Calculated properties

## intermetallic Mg6RhPt5 (Cmmm)
r2SCAN results
second-order elastic constant C44: 89.4 GPa
second-order elastic constant C55: 89.5 GPa
second-order elastic constant C66: 62.7 GPa